r²SCAN gives InGa2AlAs4 (P3m1) (remark: doubtful) a c-axis phonon thermal conductivity κph at T = 300 K of 14.97 W/m·K.

PBEsol predicts that Al2GaIn2Sb5 (R3m) (remark: doubtful: two programs disagree under PBEsol) has a c-axis phonon thermal conductivity κph at T = 300 K of 7.679 W/m·K.